{"formula": "CuMgO2", "sg": "I41/amd", "xc": "r2SCAN+U", "field gradient Vzz (Cu) [×10²¹ V/m²]": -12.1, "field gradient's asymmetry (Cu)": 0.11, "quadrupole coupling size (Cu) [MHz]": 64.3, "highest NQR line (Cu) [MHz]": 32.2, "field gradient Vzz (Mg) [×10²¹ V/m²]": 0.61, "field gradient's asymmetry (Mg)": 0.45}
{"formula": "BBi₃O₉Te", "sg": "P6₃", "xc": "r2SCAN", "hole mass (in the ab plane) [m_e]": 2.0, "hole mass (along c) [m_e]": 0.74}
{"formula": "Fm-3m vanadium nitride (100) on P4/nmm tin monoxide (001)", "xc": "r2SCAN+rVV10", "shortest distance across [Å]": 3.30, "interface dipole [eV]": -0.15}
{"formula": "B₂BaO₇Sc₂", "sg": "R32", "xc": "r2SCAN", "hole mass (in the ab plane) [m_e]": 2.4, "hole mass (along c) [m_e]": 39}